Simulation summary

The (001) face of La3Mg4Zn4 (space group Immm, #71) (La termination above LaZn2) was studied in r2SCAN, where its work function equals 2.56 eV.
Within r2SCAN, the (231) face of MnIr4 (space group I4/m, #87) is found to have a work function of 4.84 eV.
Within r2SCAN, the (100) face of DyPtSb (space group F-43m, #216) (DySb termination above Pt) is found to have a work function of 3.07 eV.
Within r2SCAN, the (01-12) face of ZrTi2C2 (space group R-3m, #166) (Ti termination above C) is found to have a work function of 2.75 eV.
Within r2SCAN, the (001) surface of YHfRu2 (space group P4/mmm) (ending in half a plane of Y over Ru) is found to have a work function of 2.53 eV.
Within PBEsol, the (10-10) face of ZrTi5 (space group P-62m, #189) (slab thickness = 8.9 Å) is found to have a work function of 3.28 eV.
The (0001) surface of LuAuSi (space group P-6m2) (ending in half a plane of Lu over Au) was studied in r2SCAN, where its work function equals 2.63 eV.
The (0001) face of NiAs-type chromium antimonide (Sb termination above Cr) was studied in r2SCAN, where its work function equals 4.64 eV.
Within HSE06, the (100) face of YAu2Ga2 (space group P4/nmm, #129) (slab thickness = 10.6 Å) is found to have a work function of 4.44 eV.
Within r2SCAN, the (01-18) face of Ti5TaOs4 (space group R-3m, #166) is found to have a work function of 3.71 eV.
Within r2SCAN, the (100) face of Sc5Ir4Ag (space group P4/mmm, #123) (Ag (out of Ir4Ag) termination above 5 Sc) is found to have a work function of 3.79 eV.
Within r2SCAN, the (0001) surface of Hf2GaN (space group R-3m) (ending in Hf over N) is found to have a work function of 4.62 eV.
The (100) face of Ti4P3 (space group I-43d, #220) (a half-occupied layer of Ti termination above P) was studied in r2SCAN, where its work function equals 3.62 eV.
Within r2SCAN+SOC, the (10-10) face of Ta2NbP3 (space group R32, #155) (slab thickness = 8.2 Å) is found to have a work function of 4.16 eV.
Within r2SCAN, the (110) face of GdFe4Al8 (space group I4/mmm, #139) (a half-occupied layer of Fe termination above 2 Al) is found to have a work function of 4.20 eV.
Within PBEsol, the (100) face of ScNbSi (space group I4/mmm, #139) (slab thickness = 5.7 Å) is found to have a work function of 3.91 eV.